Calculated properties

[PET-OMAD-S (machine-learned potential)] Cu6AsN in Fm-3m, No. 225: cell volume V (Z = 4) = 566.5 Å³
[MACE-MPA-0+D3(BJ) (machine-learned potential)] titanium nitride bromide (TiNBr) in R-3m, No. 166: cell volume V (hexagonal axes) = 303.0 Å³, number of atoms in the cell = 18, volume per atom = 16.83 Å³
[GGA-PBE] Ga4PSb3 in P-43m: cell volume V (8 atoms) = 220.1 Å³, volume per atom = 27.51 Å³
[HSEsol] In4AlPSb4 in R3m, No. 160: cell volume V (hexagonal axes) = 930.4 Å³, number of formula units Z = 3
[HSE] Ca2STe in R3m: cell volume V (hexagonal axes) = 447.3 Å³, number of formula units Z = 3
[r²SCAN] ordered SiTe0.5Se0.5 in R-3m, No. 166: cell volume V (hexagonal axes, 12 atoms) = 266.0 Å³
[r2SCAN+D3(BJ)] Ti2Sn3S7Se3 in P3m1, No. 156: cell volume V = 336.6 Å³, number of atoms in the cell = 15
[GGA-PBE] gray antimony (Sb): cell volume V (hexagonal axes) = 190.7 Å³, number of atoms in the cell = 6
[GGA-PBEsol] SbRh3 in Pm-3m, No. 221: cell volume V (Z = 1) = 59.55 Å³
[GGA-PBEsol] Na2SnZrSe2S2 in P2/m, No. 10: cell volume V = 183.2 Å³, number of formula units Z = 1
[GGA-PBE] bcc tin in Im-3m, No. 229: cell volume V = 54.74 Å³, number of atoms in the cell = 2
[r²SCAN] ScHf2Cu4Ge4 in Immm: cell volume V = 341.7 Å³, number of formula units Z = 2
[r2SCAN+rVV10] Cu4TiTe4 in P-43m, No. 215: cell volume V = 210.7 Å³, number of formula units Z = 1
[r²SCAN] TaMnFeRu in F-43m: cell volume V = 225.3 Å³, number of atoms in the cell = 16, volume per atom = 14.08 Å³
[r2SCAN+D3(BJ)] aluminum antimonide (AlSb) in Pa-3, No. 205: cell volume V = 425.5 Å³, number of atoms in the cell = 16, volume per atom = 26.59 Å³
[GGA-PBEsol] LiHg2TlTe4 in C2, No. 5: cell volume V (Z = 2) = 541.9 Å³
[GGA-PBEsol] Ti3Cu2Ga3 in P-62m, No. 189: cell volume V = 117.5 Å³, number of atoms in the cell = 8, volume per atom = 14.69 Å³
[r²SCAN] Rb3ScV2O8 in P-3m1, No. 164: cell volume V (Z = 1) = 230.2 Å³
[r2SCAN+D3(BJ)-ATM] Al3GaN2P2 in P3m1, No. 156: cell volume V = 120.8 Å³, number of formula units Z = 1
[r²SCAN] YAg3 in I4/mmm, No. 139: cell volume V (Z = 2) = 161.0 Å³
[r²SCAN] magnesium antimonate (MgSb2O6) in P4_2/mnm, No. 136: cell volume V = 201.8 Å³, number of formula units Z = 2, volume per atom = 11.21 Å³
[rSCAN] Be2Hg2Se3Te in R3m, No. 160: cell volume V (hexagonal axes, 24 atoms) = 585.7 Å³
[GFN1-xTB (tight binding)] NbMoS3Se in P3m1: cell volume V = 103.8 Å³, number of formula units Z = 1
[r²SCAN] PbAl2SnO6 in P4/mmm, No. 123: cell volume V (Z = 1) = 103.6 Å³